First-principles data

PbV2SnO6 (No. 225)
functional: PBE
remark: another spin order may be lower
net magnetic moment: 0.69 μB per formula unit

GeI2 (R-3m)
functional: r²SCAN+rVV10
magnetic moment: 0.00 μB per formula unit